DFT results

Co8NiGe (space group Cmmm) by DFT (r2SCAN) => ρ 9.06 g/cm3, energy of cohesion 4.64 eV/atom, electronic density of states at the Fermi level N(E_F) 0.72 per eV per atom
Gd₂Fe₂I (space group No. 194) by DFT (r2SCAN) => site-projected magnetic moment of Gd 7.37 μ_B, site-projected magnetic moment of Fe -2.43 μ_B